{"formula": "RbRhTe2", "sg": "R3m", "xc": "MS1", "cell volume V (hexagonal axes, Z = 3) [Å³]": 355.1}
{"formula": "K5AgO2Po", "sg": "P4/mmm", "xc": "PET-MAD-S 1.6 (machine-learned potential)", "cell volume V [Å³]": 272.0, "number of formula units Z": 1, "volume per atom [Å³]": 30.23}
{"formula": "Hf6In2N", "sg": "Fm-3m", "xc": "r²SCAN", "cell volume V [Å³]": 701.3, "number of atoms in the cell": 36, "volume per atom [Å³]": 19.48}
{"formula": "Zn2CrV3O8 (zinc chromium vanadium oxide)", "sg": "R-3", "xc": "r2SCAN+U", "cell volume V (hexagonal axes) [Å³]": 443.1, "number of atoms in the cell": 42, "volume per atom [Å³]": 10.55}
{"formula": "Sc2Ni3B6 (scandium nickel boride)", "sg": "Cmmm", "xc": "r²SCAN", "cell volume V [Å³]": 210.8, "number of atoms in the cell": 22}
{"formula": "RhCu3Al3", "sg": "R3m", "xc": "GGA-PBEsol", "cell volume V (hexagonal axes) [Å³]": 280.6, "number of formula units Z": 3, "volume per atom [Å³]": 13.36}
{"formula": "Mg6Al2Si (magnesium aluminum silicide)", "sg": "P-62m", "xc": "r²SCAN", "cell volume V (Z = 1) [Å³]": 180.0}
{"formula": "Sc-Ti-Cu-In compound ScTiCu4In2", "sg": "P4/mmm", "xc": "HSE06", "cell volume V (8 atoms) [Å³]": 125.6}
{"formula": "YAu3P2 (yttrium gold phosphide)", "sg": "Cmcm", "xc": "r2SCAN+rVV10", "cell volume V (24 atoms) [Å³]": 495.8}
{"formula": "LuIrSb (lutetium iridium antimonide)", "sg": "F-43m", "xc": "r²SCAN", "cell volume V (12 atoms) [Å³]": 268.2}
{"formula": "C1 N2 Ta2 W1", "sg": "P-6m2", "xc": "r²SCAN", "cell volume V (Z = 1) [Å³]": 64.81, "volume per atom [Å³]": 10.80}
{"formula": "RuNi4Ag3", "sg": "P1", "xc": "PET-OMat-S (machine-learned potential)", "cell volume V (Z = 1) [Å³]": 110.1}
{"formula": "Na3LuF6", "sg": "R3", "xc": "GGA-PBEsol", "cell volume V (hexagonal axes, 30 atoms) [Å³]": 431.4}
{"formula": "As2 Br1 C1 Cl1 Sr2", "sg": "Cm", "xc": "HSE06", "cell volume V (Z = 2) [Å³]": 418.6}
{"formula": "La3CrSi6O18", "sg": "P312", "xc": "r²SCAN", "cell volume V (28 atoms) [Å³]": 383.9}
{"formula": "Pd-Ag compound Pd3Ag", "sg": "P63/mmc", "xc": "r²SCAN", "cell volume V (Z = 4) [Å³]": 247.4}